1. defect chalcopyrite CdIn2Te4: HSE06 unit-cell volume (14 atoms) 507.9 Å³, volume per atom 36.28 Å³
2. ZrMn6Si6 [P6/mmm]: r2SCAN unit-cell volume 168.9 Å³, number of formula units Z 1
3. Cu7Zn4Ge [Cmmm]: r2SCAN+rVV10 unit-cell volume 295.0 Å³, number of formula units Z 2, volume per atom 12.29 Å³
4. La3Al15Ti5O37 [Cc]: HSE06 unit-cell volume 2488 Å³, number of atoms in the cell 240
5. Li2CeNiO4 [I-4m2]: r2SCAN+U unit-cell volume (16 atoms) 173.1 Å³, volume per atom 10.82 Å³
6. Ru2WGa [Fm-3m]: r2SCAN unit-cell volume (Z = 4) 227.5 Å³
7. PbFe2Cl8 [C2/m]: r2SCAN+U+rVV10 unit-cell volume 614.9 Å³, number of formula units Z 2
8. Ti2Pt2Se3STe4 [P1]: rev-vdW-DF2 (remark: doubtful: it relaxed to a cell whose proportions differ from the given one's by over 8%) unit-cell volume 280.2 Å³, number of atoms in the cell 12
9. BeHg4Te5 [Cm]: PBEsol unit-cell volume 642.0 Å³, number of formula units Z 2
10. Au4Ag3In3Sn2 [R3m]: PET-OMat-S (machine-learned potential) unit-cell volume (hexagonal axes, Z = 3) 854.9 Å³, volume per atom 23.75 Å³
11. MnFeNi2 [I-4m2]: PET-OMat-S (machine-learned potential) unit-cell volume (Z = 2) 88.32 Å³
12. TaWTiC3 [R3]: vdW-DF2 unit-cell volume (hexagonal axes, Z = 3) 209.0 Å³
13. BaSr4O5 [R-3m]: HSEsol unit-cell volume (hexagonal axes) 520.2 Å³, number of formula units Z 3
14. SrPdH3 [Pm-3m]: r2SCAN unit-cell volume 55.90 Å³, number of atoms in the cell 5
15. Ba2AgAuSb2 [Pc]: PET-MAD-S 1.6 (machine-learned potential) unit-cell volume (12 atoms) 381.1 Å³
16. Ti6MgAlC2 [P4/mmm]: PBEsol unit-cell volume 145.8 Å³, number of atoms in the cell 10
17. Sc5Zn3 [P4/mmm]: r2SCAN unit-cell volume (Z = 1) 161.7 Å³, volume per atom 20.21 Å³
18. Ba2AgO2Cl [R-3m]: r2SCAN+rVV10 unit-cell volume (hexagonal axes, 18 atoms) 460.1 Å³, volume per atom 25.56 Å³
19. Li6Cu4Zn4BeSi5S20 [I-4]: r2SCAN unit-cell volume 1463 Å³, number of atoms in the cell 80
20. AgGaTe2 [I-42d]: r2SCAN unit-cell volume 491.2 Å³, number of formula units Z 4, volume per atom 30.70 Å³
21. Lu4InGaN2 [P-6m2]: HSE06 unit-cell volume 151.4 Å³, number of formula units Z 1
22. SrCaZr2O6 [R-3]: B3LYP unit-cell volume (hexagonal axes) 878.4 Å³, number of atoms in the cell 60, volume per atom 14.64 Å³
23. Hf3ZrO8 [P-42m]: HSE06 unit-cell volume (12 atoms) 131.6 Å³
24. Sr4Cu2O7 [C2/m]: r2SCAN unit-cell volume 422.2 Å³, number of formula units Z 2
25. rock salt UO: r2SCAN unit-cell volume (8 atoms) 115.5 Å³
26. MgAu5Al [P4/mmm]: r2SCAN unit-cell volume 124.5 Å³, number of atoms in the cell 7
27. PbSnSTe [Pmmn]: PBE unit-cell volume (Z = 2) 238.8 Å³
28. Mg5S2Te3 [I-4m2]: r2SCAN unit-cell volume 575.6 Å³, number of formula units Z 2
29. Ru2AlSi [Fm-3m]: PET-OMat-S (machine-learned potential) unit-cell volume (Z = 4) 207.0 Å³
30. chalcopyrite BeSiP2: r2SCANh unit-cell volume 266.1 Å³, number of atoms in the cell 16
31. SiSe2 [P-3m1]: MACE-MPA-0+D3(BJ) (machine-learned potential) unit-cell volume 62.01 Å³, number of formula units Z 1, volume per atom 20.67 Å³
32. Al2SiO5 [Cmcm]: PBEsol unit-cell volume 297.2 Å³, number of formula units Z 4